[HSE06] La2Y3Ta2O12 [C2/m]: energy relative to the composition-weighted average of La5Ta2O12 and Y5Ta2O12 in their C2/m forms = 25.96 meV atom⁻¹